Computed values

| Formula | Symmetry | Case | Functional | Lowest Γ-point phonon frequency excluding acoustic modes (imaginary reported as negative) [cm^-1] |
|---|---|---|---|---|
| ZrSSe | No. 11 | (100)-plane biaxial strain: +0.75% | optPBE-vdW | 61.30 |